Q: What does r2SCAN give for Al₃CuNb₁₂ (Pmmm)?
A: The principal component of the electric field gradient at the copper site is -1.15 ×10²¹ V/m², the Cu quadrupolar asymmetry parameter ηQ is 0.63, the magnitude of the Cu quadrupole coupling constant is 6.14 MHz and the highest NQR transition frequency for Cu is 3.27 MHz.

Q: What does r2SCAN give for Ga₂La₅Si (I4/mcm)?
A: The principal component of the electric field gradient at the gallium site is 3.24 ×10²¹ V/m², the Ga quadrupolar asymmetry parameter ηQ is 0.93, the magnitude of the Ga quadrupole coupling constant is 13.4 MHz, the highest NQR transition frequency for Ga is 7.61 MHz, the principal component of the electric field gradient at the silicon site is -1.09 ×10²¹ V/m² and the Si quadrupolar asymmetry parameter ηQ is 0.00.